Calculations on NASICON-type TlTi$_2$(PO$_4$)$_3$ with r²SCAN yield a bulk modulus K of 129 GPa.

Calculations on the Zr 3d photoelectron line of ZrGeO$_4$ in I4$_1$/a (reference: zirconium, in space group 194) with r²SCAN yield a binding energy with respect to the top of the valence band of 179.97 eV, a XPS chemical shift of 1.17 eV, a ΔBE (initial-state contribution) of -0.94 eV and a final-state contribution to the core-level shift of 2.11 eV.

Calculations on the (100) facet of Np$_2$Co$_2$In in P4/mbm (outermost layer Np, subsurface Co) with r²SCAN yield a work function φ of 2.9 eV.

With r²SCAN+rVV10, we obtain for Ag$_3$Te$_2$ in P$\bar{4}$2$_1$m a bulk modulus K of 50 GPa.

Calculations on the (131) facet of SrCa$_5$O$_6$ in C2/m with r²SCAN yield a surface IP of 4.1 eV.

With PET-MAD-S 1.6 (machine-learned potential), we obtain for Sr2PbS4 in P21/m a formation enthalpy of -1.4 eV per atom.

Calculations on Zr$_2$MnSi$_2$ in C2/m with r²SCAN yield a 4d-projected local density of states at the Fermi level per eV per zirconium atom of 0.52, a 3d-projected local density of states at the Fermi level per eV per manganese atom of 0.60 and a 3p-projected local density of states at the Fermi level per eV per silicon atom of 0.086.

With r²SCAN+rVV10, we obtain for Si$_{57}$N$_{43}$ glass (mass density 2.537 g cm⁻³) (remark: a learned potential made the glass) a Young's modulus of elasticity of 176 GPa, a mean coordination number ⟨r⟩ of 3.50, a mean bond distance of 1.928 angstrom, an E$_{form}$ of -0.667 eV per atom and a pressure (−Tr(σ)/3) of -5.6 GPa.

Calculations on Fe$_2$O$_2$(TeO$_3$) in P2$_1$/c with r²SCAN+U yield a calculated smallest valence-to-conduction band separation at the same k-point of 2.57 eV and a calculated band gap including spin-orbit coupling of 2.44 eV.

With r²SCAN, we obtain for SrRuP in P4/nmm ((001) in-plane biaxial strain of -1.6%) a lowest zone-centre optic mode frequency (negative when imaginary) of 82.41 1/cm.

With r²SCAN+D3(BJ), we obtain for AlBiO$_3$ in C2/m ((001) in-plane biaxial strain of -2%) an electron effective mass m* of 0.72 m_0.

With r²SCAN+rVV10, we obtain for TlSn$_2$Br$_5$ in I4/mcm a vibrational contribution to the free energy at 50 K of 12 meV atom⁻¹, a vibrational contribution to the free energy at 100 K of 1 meV atom⁻¹, a vibrational contribution to the free energy at 200 K of -36 meV atom⁻¹, a vibrational contribution to the free energy at 298 K of -86 meV atom⁻¹, a vibrational contribution to the free energy at 600 K of -282 meV atom⁻¹ and a vibrational contribution to the free energy at 1000 K of -603 meV atom⁻¹.